Calculated properties

Within r²SCAN, Pt3Si5P [Imm2, no. 44] is found to have a unit cell volume of 290.5 Å³ and a number of atoms in the cell of 18.
ordered Ba0.5Sr1.5Zn [P4mm, no. 99] was studied in PET-OMat-S (machine-learned potential), where its unit cell volume (6 atoms) equals 235.0 Å³.
Within r2SCANh, Ce3Al [P63/mmc, no. 194] is found to have a unit cell volume of 238.2 Å³ and a number of formula units Z of 2.
Fe7TaO12 [P1] was studied in r²SCAN, where its unit cell volume equals 207.6 Å³, its number of atoms in the cell equals 20 and its volume per atom equals 10.38 Å³.
TlNaBi2Ti4O12 [Amm2] was studied in r²SCAN, where its unit cell volume (40 atoms) equals 531.1 Å³.
HfTeO4 [Cmmm, no. 65] was studied in GGA-PBE, where its unit cell volume (Z = 2) equals 164.2 Å³ and its volume per atom equals 13.69 Å³.
YAlN2 [R3m, no. 160] was studied in GGA-PBE, where its unit cell volume (hexagonal axes) equals 174.1 Å³, its number of atoms in the cell equals 12 and its volume per atom equals 14.51 Å³.
Pb2O3 [P21/c] was studied in B3LYP, where its unit cell volume equals 326.8 Å³ and its number of atoms in the cell equals 20.
Co5Pt3SiGe3 [P3m1, no. 156] was studied in MACE-MPA-0 (machine-learned potential), where its unit cell volume equals 159.1 Å³, its number of atoms in the cell equals 12 and its volume per atom equals 13.26 Å³.
Within r²SCAN, Sc2Rh3In [P-3m1, no. 164] is found to have a unit cell volume of 98.28 Å³ and a number of formula units Z of 1.
Cd15Zn16AlPTe31 [Cm, no. 8] was studied in HSEsol, where its unit cell volume equals 3886 Å³ and its number of formula units Z equals 2.
ErPO4 [I41/amd] was studied in r2SCAN0, where its unit cell volume equals 275.3 Å³, its number of atoms in the cell equals 24 and its volume per atom equals 11.47 Å³.